MgZrAg2 in P4/mmm by r²SCAN -> quadrupole coupling size (Zr) 7.98 MHz, highest NQR line (Zr) 2.39 MHz, field gradient Vzz (Ag) -2.06 ×10²¹ V/m², field gradient's asymmetry (Ag) 0.01
(0 0 1) orthorhombic barium silicide surface in No. 62, Ba termination above 2 Si by r²SCAN -> outer atoms move out from slab middle (Ba) -0.19 Å
YbCo2Al8 intermetallic in No. 55 by r²SCAN -> colour CIELAB (L*) 78, colour CIELAB (a*) 2, colour CIELAB (b*) 2, colour CIELAB (C*) 2
tantalum niobium antimonide (Ta3Nb3Sb2) in No. 25 by r²SCAN -> interband ε2 (3 eV) 21, interband ε2 (5 eV) 12
AgInSTe in No. 160 by r²SCAN -> density of states within about 0.4 eV of the Fermi level 0.301 states/eV per atom
lanthanum zinc silicide (LaZnSi) in No. 194 by r²SCAN -> bulk modulus 81 GPa
Cu2BeGeTe4 in No. 82, p-type carriers by HSE06 + SOC -> highest power factor over relaxation time (with a coefficient of at least 100 microvolt per K, 300 K) 4.7 ×10¹⁰ W/(m K² s), highest power factor over relaxation time (with a coefficient of at least 100 microvolt per K, 600 K) 16 ×10¹⁰ W/(m K² s), highest power factor over relaxation time (with a coefficient of at least 100 microvolt per K, 900 K) 33 ×10¹⁰ W/(m K² s)
Y4In3Al intermetallic in No. 123 by r²SCAN -> field gradient Vzz (Al) 0.08 ×10²¹ V/m², field gradient's asymmetry (Al) 0.00, quadrupole coupling size (Al) 0.296 MHz, highest NQR line (Al) 0.089 MHz